Task: estimate the MS2 result for NaB15 (Imma, orthorhombic).
Answer: cell volume V 500.5 Å³ and number of formula units Z 4

Task: estimate the TM result for PtNaRbC2 (P3m1, trigonal).
Answer: cell volume V (Z = 1) 113.5 Å³ and volume per atom 22.71 Å³

Q: What does r2SCAN give for Ta2MgLiS4Cl (P-6c2, hexagonal)?
A: The cell volume V (54 atoms) is 942.3 Å³ and the volume per atom is 17.45 Å³.

Q: What does PET-OMat-S (machine-learned potential) give for Al4N3As (Amm2, orthorhombic)?
A: The cell volume V is 212.8 Å³, the number of atoms in the cell is 16 and the volume per atom is 13.30 Å³.

Q: What does r2SCAN give for Lu6N3S2O (C2/m, monoclinic)?
A: The cell volume V (Z = 2) is 363.3 Å³.

Task: estimate the r2SCAN result for CuBaRb2 (P-3m1, trigonal).
Answer: cell volume V 478.3 Å³, number of atoms in the cell 8 and volume per atom 59.79 Å³

Q: What does r2SCAN+rVV10 give for Y2Pd6Sn (P-3m1)?
A: The cell volume V (9 atoms) is 166.4 Å³.

Task: estimate the PBE+D3(BJ) result for MoWS2Te2 (P3m1, trigonal).
Answer: cell volume V 123.7 Å³ and number of formula units Z 1

Q: What does SevenNet-0 (machine-learned potential) give for NaBaBi (P-62m)?
A: The cell volume V (9 atoms) is 345.0 Å³.

Task: estimate the r2SCAN+SOC result for NbLuS4 (P2/c, monoclinic).
Answer: cell volume V 253.6 Å³ and number of formula units Z 2

Task: estimate the PET-OMat-S (machine-learned potential) result for CdAg2SiS2Se2 (Fmm2, orthorhombic).
Answer: cell volume V (32 atoms) 786.8 Å³

Q: What does r2SCAN give for HfZr2N4 (I-42d)?
A: The cell volume V (Z = 4) is 439.0 Å³.

Task: estimate the r2SCAN+D4 result for IrTe2 (P-3m1).
Answer: cell volume V 73.23 Å³ and number of atoms in the cell 3

Task: estimate the r2SCAN+rVV10 result for NiCaSi2 (R3m, rhombohedral).
Answer: cell volume V (hexagonal axes) 211.3 Å³ and number of atoms in the cell 12

Task: estimate the r2SCAN result for MnCeSe3 (P21/m, monoclinic).
Answer: cell volume V 239.3 Å³ and number of formula units Z 2

Q: What does PET-OMat-S (machine-learned potential) give for CuKRbAs (P21/m, monoclinic)?
A: The cell volume V is 242.4 Å³, the number of formula units Z is 2 and the volume per atom is 30.30 Å³.

Q: What does PBEsol give for Cr5Ti (C2/m, monoclinic)?
A: The cell volume V is 141.4 Å³ and the number of atoms in the cell is 12.

Q: What does r2SCAN give for AlHf4 (I4/m, tetragonal)?
A: The cell volume V is 208.9 Å³, the number of formula units Z is 2 and the volume per atom is 20.89 Å³.

Q: What does r2SCAN give for La4Ba3Ge13 (Cmcm, orthorhombic)?
A: The cell volume V (Z = 4) is 2092 Å³.

Q: What does PBEsol give for ZnSc2Au (Fm-3m)?
A: The cell volume V is 296.0 Å³ and the number of formula units Z is 4.

Q: What does PBE give for Ir4CaB4 (P42/n, tetragonal)?
A: The cell volume V is 232.2 Å³ and the number of formula units Z is 2.

Q: What does LDA give for MoW2GeSi5 (Fmm2, orthorhombic)?
A: The cell volume V (Z = 4) is 481.6 Å³ and the volume per atom is 13.38 Å³.

Task: estimate the r2SCAN result for Na2Zn2GeSn (P-6m2, hexagonal).
Answer: cell volume V 127.9 Å³, number of atoms in the cell 6 and volume per atom 21.31 Å³

Q: What does HISS give for SnSi4C (Imm2)?
A: The cell volume V is 218.3 Å³ and the number of atoms in the cell is 12.